Sn₄GaMg₃Ba₂ (P4̄m2, tetragonal) by r2SCAN => mean Bader basin volume V_Bader of Ba 30.0 Å3, mean Bader basin volume V_Bader of Mg 8.3 Å3, mean Bader basin volume V_Bader of Ga 24.7 Å3, mean Bader basin volume V_Bader of Sn 44.6 Å3